* BaGeAs₂ (I4̄2d): r2SCAN r2SCAN band gap before spin-orbit correction 0.31 eV